Simulation summary

Crystal	Space group	System	Theory	Remark	Result	experiment
Tl₄Ge₇S₃	#164	-	r2SCAN+rVV10	-	D_calc 6.46 g/cm3; energy above the lowest-energy combination of other phases 41 meV/atom; E_coh 3.57 eV atom⁻¹	-
La₂Ni₄Ge₃As	#99	-	r²SCAN	-	D_calc 7.74 g/cm3	-
AsTe₅	#65	-	r2SCAN+rVV10	-	D_calc 6.55 g/cm3	-
W₃ZnCd₂Al₆	#69	-	r²SCAN	-	D_calc 8.849 g/cm3; ⟨dNN⟩ 2.705 angstrom; a-axis lattice constant 5.498 angstrom; b lattice parameter 8.320 angstrom; cell parameter along the c axis 16.47 angstrom; avg. distance from Zn to its 12 NNs 2.789 angstrom	-
YCu₃Si₂	#65	-	r²SCAN	-	D_calc 6.381 g/cm3; ⟨dNN⟩ 2.524 angstrom; a-axis lattice constant 5.094 angstrom; b lattice parameter 8.681 angstrom; cell parameter along the c axis 3.951 angstrom; mean bond length between the Si site and its 8 nearest neighbours 2.492 angstrom	-
amorphous Nb₂O₅-doped TiO₂ (4.2 mol% Nb₂O₅)	-	-	r2SCAN+rVV10	a learned potential made the glass	material density 4.037 g/cm3; elastic modulus 112.448 GPa; mean cation coordination number 5.641; mean bond length ⟨d⟩ 1.941 angstrom; formation energy per atom (E_form) -3.245 eV atom⁻¹	-
CsHf₃Te₃	#176	-	r2SCAN+rVV10	-	D_calc 7.51 g/cm3; energy above the lowest-energy combination of other phases 176 meV/atom; E_coh 4.79 eV atom⁻¹; DOS at EF 0.34 per eV per atom	-
Er₂MgSi₂	#127	-	r²SCAN	-	D_calc 6.57 g/cm3; energy above the lowest-energy combination of other phases -51 meV/atom; DOS at EF 0.28 per eV per atom	-
TiWN₃	#160	-	r²SCAN	-	D_calc 9.18 g/cm3; E_coh 6.38 eV atom⁻¹; DOS at EF 0.05 per eV per atom	-
amorphous Li₂O-doped SiO₂ (7 mol% Li₂O)	-	-	r2SCAN+rVV10	a learned potential made the glass	material density 2.242 g/cm3; elastic modulus 64.901 GPa; mean cation coordination number 3.897; mean bond length ⟨d⟩ 1.658 angstrom; formation energy per atom (E_form) -2.929 eV atom⁻¹	-
barium manganese trioxide	#187	-	r²SCAN	-	D_calc 6.18 g/cm3; energy above the lowest-energy combination of other phases 5 meV/atom; E_coh 5.37 eV atom⁻¹	BaMnO3 (β, hexagonal, P63/mmc): density 6.07 g/cm³ (pycnometry)
Y₆PoO₁₂	#148	-	r2SCAN+rVV10	-	D_calc 5.90 g/cm3; energy above the lowest-energy combination of other phases -51 meV/atom; E_coh 6.63 eV atom⁻¹	-
ScGa3	P63/mmc	-	r²SCAN	-	D_calc 6.16 g/cm3; energy above the lowest-energy combination of other phases 48 meV/atom; E_coh 3.60 eV atom⁻¹; DOS at EF 0.31 per eV per atom	-
Ti₃Cd₂Al	#99	-	r²SCAN	-	D_calc 6.10 g/cm3; energy above the lowest-energy combination of other phases 84 meV/atom; E_coh 3.41 eV atom⁻¹; DOS at EF 0.50 per eV per atom	-
Zn2PN3	Cc	-	r²SCAN	-	D_calc 5.42 g/cm3; energy above the lowest-energy combination of other phases 29 meV/atom; E_coh 3.97 eV atom⁻¹	-
Rb₄WS₅	#4	-	r²SCAN	-	D_calc 3.15 g/cm3; energy above the lowest-energy combination of other phases 39 meV/atom; E_coh 3.72 eV atom⁻¹	-
pyrochlore gadolinium digermanate	-	-	r²SCAN	-	D_calc 7.58 g/cm3; energy above the lowest-energy combination of other phases 10 meV/atom; E_coh 6.02 eV atom⁻¹	Gd2Ge2O7 (phase not stated): density 6.7 g/cm³
BaCaGeSe₄	#11	-	r2SCAN+rVV10	-	D_calc 4.73 g/cm3	-
Cs₃TaTe₄	#62	-	r2SCAN+rVV10	-	D_calc 4.94 g/cm3; energy above the lowest-energy combination of other phases -95 meV/atom; E_coh 3.63 eV atom⁻¹	-
AgAl3V2O10	R-3m	-	r2SCAN+rVV10	-	D_calc 4.14 g/cm3; energy above the lowest-energy combination of other phases 102 meV/atom; E_coh 5.92 eV atom⁻¹	-
Li₂MgZnAs₂	#115	superlattice with a 1 + 1 repeat	r²SCAN	-	D_calc 3.828 g/cm3; ⟨dNN⟩ 2.604 angstrom; a-axis lattice constant 4.268 angstrom; cell parameter along the c axis 6.035 angstrom; avg. distance from Mg to its 4 NNs 2.643 angstrom; avg. distance from Zn to its 4 NNs 2.585 angstrom	-
CoIrO₃	#113	-	r2SCAN+U	-	D_calc 8.91 g/cm3; energy above the lowest-energy combination of other phases 160 meV/atom; DOS at EF 0.30 per eV per atom	-
Ta6W5Ir	Immm	-	r²SCAN	-	D_calc 18.30 g/cm3; energy above the lowest-energy combination of other phases 18 meV/atom; E_coh 8.11 eV atom⁻¹; DOS at EF 0.43 per eV per atom	-
Li₁₅Al₂N₂	#156	-	r²SCAN	-	D_calc 0.88 g/cm3; energy above the lowest-energy combination of other phases 22 meV/atom; E_coh 2.45 eV atom⁻¹; DOS at EF 0.38 per eV per atom	-